First-principles data

Al$_2$Sc$_3$ [P4$_2$/mnm, tetragonal] was studied in r²SCAN, where its electrons per atom (filled shells, Sc 3d) equals 1.8, its band centre from the Fermi level (filled shells, Sc 3d) equals -1.14 eV, its electrons per atom (filled shells, Al 3p) equals 2.6 and its band centre from the Fermi level (filled shells, Al 3p) equals -2.14 eV.